formula  symmetry  system  method  remark  result
Pb3VN3  Cmcm  -  r2SCAN  -  N(E) within ~0.4 eV of EF 0.288 states/eV per atom
YbNi2Ge2  I4/mmm  neutral B interstitial, 25-atom cell  MS-B86bl  -  N(E) within ~0.4 eV of EF 0.579 states/eV per atom
Ti4CoPd  P4/mmm  neutral Ti vacancy (14-fold site), 24-atom cell  PBEsol  -  N(E) within ~0.4 eV of EF 1.013 states/eV per atom; spin polarisation near the Fermi level -0.81 %; total spin magnetic moment of the cell 2.888 μB; highest spin magnetic moment among all atomic sites 0.675 μB
HgSn2Zn3O6  P4mm  -  r²SCAN+rVV10  -  N(E) within ~0.4 eV of EF 0.180 states/eV per atom
Si4C  I41/amd  germanium on the silicon site (next to 2 C), 1 of 40 replaced  r2SCAN  -  N(E) within ~0.4 eV of EF 0.081 states/eV per atom
Y2AuIn8  Cmmm  lanthanum on the yttrium site, 1 of 6 replaced  r2SCAN  -  N(E) within ~0.4 eV of EF 0.397 states/eV per atom
Ag4PtAu  P-3m1  (3+3) SL  r2SCAN  -  N(E) within ~0.4 eV of EF 0.297 states/eV per atom
L12 FePd3  Pm-3m  manganese on the palladium site, 1 of 24 replaced  PBEsol  -  N(E) within ~0.4 eV of EF 0.991 states/eV per atom; spin polarisation near the Fermi level -48.71 %; total spin magnetic moment of the cell 37.81 μB; highest spin magnetic moment among all atomic sites 3.715 μB
Ni3N  P6322  neutral nitrogen monovacancy, 24-atom host supercell  PBEsol  -  N(E) within ~0.4 eV of EF 0.991 states/eV per atom
La3Pt2O7  I4/mmm  -  PBEsol  -  N(E) within ~0.4 eV of EF 0.143 states/eV per atom
SrLaCoH6  F-43m  -  HSE06  -  N(E) within ~0.4 eV of EF 0.005 states/eV per atom; highest spin magnetic moment among all atomic sites 1.657 μB
SrMn2Ge2  Fmmm  -  AM05  doubtful: it relaxed to a cell whose proportions differ from the given one's by over 8%  N(E) within ~0.4 eV of EF 0.618 states/eV per atom; spin polarisation near the Fermi level -33.64 %; highest spin magnetic moment among all atomic sites 2.181 μB
Y2Co2Ga  P4/mbm  -  HISS  doubtful: it relaxed to a cell whose proportions differ from the given one's by over 8%  N(E) within ~0.4 eV of EF 0.412 states/eV per atom; spin polarisation near the Fermi level -11.98 %; highest spin magnetic moment among all atomic sites 1.829 μB
SnGe2Si3C2  Pm  -  LDA  -  N(E) within ~0.4 eV of EF 0.246 states/eV per atom
TiMo3Se3Te5  P1  antimony on the selenium site (next to 1 Mo and 2 Ti), 1 of 6 replaced  TASK  -  N(E) within ~0.4 eV of EF 0.413 states/eV per atom
Mn2AgAl3  P4/mmm  -  HSE12  -  N(E) within ~0.4 eV of EF 0.251 states/eV per atom; spin polarisation near the Fermi level -19.48 %; highest spin magnetic moment among all atomic sites 3.691 μB